Computed values

formula & symmetry & case & method & remark & Seebeck coefficient at 600 K (doping 1e+18 per cm³) [μV/K] & Seebeck coefficient at 600 K (doping 1e+19 per cm³) [μV/K] & Seebeck coefficient at 600 K (doping 1e+20 per cm³) [μV/K] & Seebeck coefficient at 600 K (doping 1e+21 per cm³) [μV/K] \\
\hline
Ag$_{2}$CdSnSeS$_{3}$ & Cm & p-type conduction & HSE06 + SOC & - & 638 & 441 & 259 & 127 \\
MgSc$_{2}$HfS$_{6}$ & R3 & conduction electrons & r²SCAN + SOC & - & -776 & -578 & -381 & -192 \\
KYHP3O10 & P-1 & holes & HSE06 + SOC & The holes are so heavy that they may hop rather than move in bands, which the calculation assumes & 737 & 539 & 340 & 139 \\
indium niobate & C2/m & p-type conduction & HSE06 + SOC & - & 773 & 574 & 377 & 186 \\